{"compound": "monoclinic HfO2", "space_group": "P21/c", "system": "C on O's site next to La on Hf's site", "method": "HSE06", "binding energy (positive if they attract) (Fermi level at mid-gap) [eV]": 1.53, "binding energy (positive if they attract) (Fermi level at the conduction band's bottom) [eV]": -0.91, "binding energy (positive if they attract) (between neutral defects) [eV]": 3.30}